crystal, space group, functional, result
Mn5MgSe6, "C2/m, monoclinic", r2SCAN, EFG Vzz (Mg) 0.065 ×10²¹ V/m²; quadrupole asymmetry parameter for magnesium 0.72; magnitude of the Mg quadrupole coupling constant 0.313 MHz; highest pure quadrupole resonance frequency of magnesium 0.087 MHz
MgAg2P2S6, "C2/c, monoclinic", r2SCAN+rVV10, EFG Vzz (P) -0.59 ×10²¹ V/m²; quadrupole asymmetry parameter for phosphorus 0.51
Zn2Sc6ON, "Fm-3m, cubic", r2SCAN, EFG Vzz (Sc) -4.30 ×10²¹ V/m²; quadrupole asymmetry parameter for scandium 0.00; magnitude of the Sc quadrupole coupling constant 22.9 MHz; highest pure quadrupole resonance frequency of scandium 4.90 MHz; EFG Vzz (Zn) 0.00 ×10²¹ V/m²; EFG Vzz (O) 0.00 ×10²¹ V/m²
Li4Ba3Bi4, Immm, r2SCAN+rVV10, EFG Vzz (Li) 0.02 ×10²¹ V/m²
KNdC2O6, "Pmn21, orthorhombic", r2SCAN, EFG Vzz (K) -2.27 ×10²¹ V/m²; quadrupole asymmetry parameter for potassium 0.62; magnitude of the K quadrupole coupling constant 3.31 MHz; highest pure quadrupole resonance frequency of potassium 1.75 MHz
AgTl2Br3Cl, "Amm2, orthorhombic", r2SCAN+rVV10, EFG Vzz (Tl) -2.00 ×10²¹ V/m²; quadrupole asymmetry parameter for thallium 0.85; EFG Vzz (Ag) 6.55 ×10²¹ V/m²; quadrupole asymmetry parameter for silver 0.12; EFG Vzz (Cl) 11.5 ×10²¹ V/m²; quadrupole asymmetry parameter for chlorine 0.15
CrFe5, Cmmm, r2SCAN, EFG Vzz (Cr) 1.28 ×10²¹ V/m²; quadrupole asymmetry parameter for chromium 0.61; magnitude of the Cr quadrupole coupling constant 4.62 MHz; highest pure quadrupole resonance frequency of chromium 2.45 MHz
Pt2IrZr, "P4/mmm, tetragonal", r2SCAN, EFG Vzz (Zr) 1.22 ×10²¹ V/m²; quadrupole asymmetry parameter for zirconium 0.00; magnitude of the Zr quadrupole coupling constant 5.18 MHz; highest pure quadrupole resonance frequency of zirconium 1.56 MHz